DFT results

| Crystal | Space group | Method | Result |
|---|---|---|---|
| Be2GeCN4 | I-4 | r²SCAN | cell volume 122.1 Å³; number of formula units Z 2; volume per atom 7.630 Å³ |
| NbMo2Al | P4/mmm | GGA-PBE | unit cell volume 65.59 Å³; number of atoms in the cell 4 |
| In2PAs | I-42d | r²SCAN | unit cell volume 433.3 Å³; number of formula units Z 4 |
| C20H28Br2O4 | P21/c | HSE06+D3 | unit cell volume (108 atoms) 1035 Å³ |
| Zn2SeTe | P-4m2 | GGA-PBE | unit cell volume 107.1 Å³; number of formula units Z 1 |
| TiVRu2 | Fm-3m | DFT-LDA | conventional cell volume 213.2 Å³; number of formula units Z 4; volume per atom 13.32 Å³ |
| MgRbCl3 | Pm-3m | TPSS | unit cell volume 128.3 Å³; number of atoms in the cell 5 |
| TaSnS2Se2 | P3m1 | HSE06+D3(BJ) | unit cell volume 125.6 Å³; number of atoms in the cell 6 |
| MnCoTe | F-43m | GGA-PBEsol | conventional cell volume 191.9 Å³; number of atoms in the cell 12 |
| Ni3MoO6 | R-3 | r2SCAN+U | unit cell volume (hexagonal axes, 60 atoms) 639.6 Å³; volume per atom 10.66 Å³ |
| Ba2AgAuO4 | P4/mmm | r²SCAN | unit cell volume 146.9 Å³; number of formula units Z 1 |
| TiZn3 | P4/mmm | r2SCAN+SOC | volume of the unit cell (4 atoms) 58.04 Å³ |
| Mg4Bi2N | I4/mmm | GGA-PBEsol | volume of the unit cell 282.3 Å³; number of atoms in the cell 14 |
| Ga4Ge3O12 | C2/m | r²SCAN | volume of the unit cell 388.4 Å³; number of atoms in the cell 38; volume per atom 10.22 Å³ |
| MgLaGa2Al | I-4m2 | r²SCAN | volume of the unit cell (Z = 2) 213.8 Å³ |
| ZrSi2O6 | C2/c | rigid-ion Morse (force field) | volume of the unit cell 454.2 Å³; number of atoms in the cell 36 |